Computed values

orthorhombic AuPt3Y4 in Pmm2 by r2SCAN -> bare conduction-electron plasma energy E_p 4.43 eV, lowest principal unscreened plasma frequency 3.14 eV, energy of the lowest plasmon mode 12.22 eV, −ε′/ε″ (633 nm) 0.19, solar absorptivity of the opaque material 42 %, visible light transmittance of a 10 nm film 38 %
monoclinic Au3Ba5 in C2/m by r2SCAN -> maximum ρλ over the transport axes 47.8 ×10⁻¹⁶ Ω m²
tetragonal Co2FeV in P4/mmm by r2SCAN -> Re(ε) at 633 nm -0.56, imaginary dielectric function ε_2(633 nm) 45
cubic ordered Mg0.75Hg0.25S in P-43m by HSE06 -> calculated minimum direct band gap 2.98 eV, calculated band-gap energy (incl. SOC) 2.94 eV, calculated lowest direct energy gap with spin–orbit effects 2.94 eV
melt-quenched amorphous Si0.79Al0.21O1.895 by r2SCAN+rVV10 (remark: a learned potential made the glass) -> density d 2.32 g/cm^3
monoclinic RhSr3Zn3 in C2/m by r2SCAN -> E_f -0.30 eV atom⁻¹
tetragonal B2HfRh5Sc2 in P4/mbm by r2SCAN -> Re(ε) at 633 nm 3.5, imaginary dielectric function ε_2(633 nm) 15
Pt (100)/UO3 (100) interface by r2SCAN+rVV10 -> minimum atom–atom distance between film and substrate 1.99 Å, interface dipole 0.388 eV
1T-VSe2 in P-3m1, Ag substituting for V, 1 in 9 by rVV10 (remark: doubtful) -> density of states within about 0.4 eV of the Fermi energy 0.708 states/eV per atom, spin polarization around the Fermi energy 12.45 %, cell spin magnetic moment 1.696 μB, max. atomic spin moment m_s 0.667 μB
tetragonal Ca2LiNS in P4/mmm by r2SCAN -> hole effective mass m_h* in the (001) plane 0.62 m_0
CuPSe2 in Pnma by r2SCAN -> L* 62, a* value 5, b* (CIELAB color) 2, colour coordinate C* (CIELAB) 5
As2OS2 in P-1 by r2SCAN+rVV10 -> S 3p PDOS per atom integrated over occupied states 4.4, normalized first moment of the occupied S 3p projected density of states about the VBM -2.44 eV